DFT results

Compound  Symmetry  Method  Formation energy from the elements [eV per atom]
LaGaWO6  P21/c, monoclinic  r²SCAN  -2.7
TlCdRhI6  P312, trigonal  rMS-RPBEl  -0.4
Hf3Si2  P4/mbm, tetragonal  PET-OMATPES (a learned potential that was trained on r2SCAN), at its own relaxed structure and not DFT's  -0.8
TaMo2  Cmcm, orthorhombic  PBEsol  -0.1
PbAl2HfO6  Amm2, orthorhombic  PBEsol  -2.8
Sr2HfSnSe6  P4mm, tetragonal  PBEsol  -1.1
FrK2PtO2  Pnnm  r²SCAN  -1.1
Pb3ZnSTe2Se  Pm, monoclinic  r²SCAN  -0.5